CsN₃ in P4/mmm, tetragonal
functional: r²SCAN
volume of the unit cell: 91.19 Å³
number of formula units Z: 1

hP12-WB₂
functional: AM05
volume of the unit cell (Z = 4): 108.2 Å³

InGaAlP₃ in Cc, monoclinic
functional: PET-OMAD-S+D3(BJ) (machine-learned potential)
volume of the unit cell: 510.1 Å³
number of formula units Z: 4

Al2AsSb in Cm
functional: PET-OMAD-S (machine-learned potential)
volume of the unit cell (8 atoms): 207.5 Å³

Ba₄AsBiO in I4mm, tetragonal
functional: r²SCAN+rVV10
volume of the unit cell (Z = 2): 491.2 Å³

Ta₃₆InSi₁₇C₁₈ in R3m, rhombohedral
functional: r²SCAN
volume of the unit cell (hexagonal axes, Z = 3): 2985 Å³
volume per atom: 13.82 Å³

TbFe₂Si₂ in I4/mmm, tetragonal
functional: PBE
volume of the unit cell (10 atoms): 150.2 Å³
volume per atom: 15.02 Å³

W₅Mo in P3̄m1, trigonal
functional: r²SCAN
volume of the unit cell: 95.15 Å³
number of formula units Z: 1

Pd6S in P-31c
functional: r²SCAN
volume of the unit cell: 214.6 Å³
number of formula units Z: 2
volume per atom: 15.33 Å³

As₂NbTe₃ in P3̄m1, trigonal
functional: rev-vdW-DF2
volume of the unit cell (Z = 2): 303.6 Å³

tetragonal LaOF in P4/nmm
functional: r²SCAN
volume of the unit cell: 96.78 Å³
number of atoms in the cell: 6

RuAl2 in I4/mmm
functional: LDA
volume of the unit cell: 80.53 Å³
number of formula units Z: 2

cubic perovskite PbTiO₃
functional: PBEsol
volume of the unit cell (5 atoms): 60.21 Å³
volume per atom: 12.04 Å³

tsumgallite (GaO(OH))
functional: HSEsol
volume of the unit cell (Z = 4): 127.5 Å³

AgSbSe in Pnma
functional: PBEsol
volume of the unit cell (Z = 4): 341.5 Å³

L10 TiRh
functional: r²SCAN
volume of the unit cell: 29.45 Å³
number of formula units Z: 1

K2RbYI6 in R3
functional: PET-MAD-S 1.6 (machine-learned potential)
volume of the unit cell (hexagonal axes, 30 atoms): 1479 Å³

CeNiPb in F4̄3m, cubic
functional: PBEsol
volume of the unit cell: 270.0 Å³
number of atoms in the cell: 12

BiRu₂O₇ in I2₁2₁2₁, orthorhombic
functional: r²SCAN
volume of the unit cell: 528.4 Å³
number of formula units Z: 4

CsGaCl₄ in Pnma, orthorhombic
functional: r²SCAN+rVV10
volume of the unit cell: 752.9 Å³
number of atoms in the cell: 24

Cs₂AgCuO₂ in C2/m, monoclinic
functional: AM05
volume of the unit cell: 339.6 Å³
number of atoms in the cell: 12
volume per atom: 28.30 Å³

IrRu in R3̄m, rhombohedral
functional: LDA
volume of the unit cell (hexagonal axes, Z = 3): 81.20 Å³
volume per atom: 13.53 Å³

HfZr2C2 in R-3m
functional: PBEsol
volume of the unit cell (hexagonal axes): 225.0 Å³
number of formula units Z: 3

Sc₄AsSe₄ in I4/m, tetragonal
functional: r²SCAN+SOC
volume of the unit cell: 404.1 Å³
number of atoms in the cell: 18

Si₄CGe₃ in P4̄m2, tetragonal
functional: GFN1-xTB (tight binding)
volume of the unit cell (Z = 1): 155.5 Å³
volume per atom: 19.44 Å³

Ag₂AuCu₅ in Cmmm, orthorhombic
functional: r²SCAN
volume of the unit cell (Z = 2): 219.9 Å³
volume per atom: 13.75 Å³

YNb4Fe8 in P6/mmm
functional: r²SCAN
volume of the unit cell (Z = 1): 192.0 Å³
volume per atom: 14.77 Å³

Al₆P₂As₃Sb in Pmm2, orthorhombic
functional: PET-OMAD-S (machine-learned potential)
volume of the unit cell: 275.0 Å³
number of formula units Z: 1

V₃C₂ in Fddd, orthorhombic
functional: r²SCAN
volume of the unit cell: 821.6 Å³
number of atoms in the cell: 80

Fr₂TlYI₆ in Fm3̄m, cubic
functional: r²SCAN+rVV10
volume of the unit cell (Z = 4): 1986 Å³

CsRbCd₂P₂ in C2/m, monoclinic
functional: PBEsol
volume of the unit cell: 365.6 Å³
number of formula units Z: 2
volume per atom: 30.47 Å³

Sc2Al3In3O12 in R3
functional: PBEsol
volume of the unit cell (hexagonal axes, 60 atoms): 642.6 Å³